DFT results

- Pb₂LaTaO₆ [R3̄]: r2SCAN elastic constant C33 146.5 GPa, elastic constant C44 50.25 GPa, ν (Hill average) 0.327, speed of sound (longitudinal, polycrystalline) 4.218 km s⁻¹, isotropic aggregate VS 2.137 km s⁻¹, Debye temperature derived from elastic moduli 285.6 K